Calculations on V2AlC(0001) on Y5Ge3(0001) with r2SCAN+rVV10 yield an interface separation energy of 3.32 J m⁻², a minimum interfacial distance of 2.49 Å and a Φ(V2AlC) − Φ(Y5Ge3) of 1.30 eV.
Calculations on Sm(0001) on CaS(100) with r2SCAN+rVV10 (remark: this method failed a lab check: work of separation) yield an interface separation energy of 1.00 J m⁻².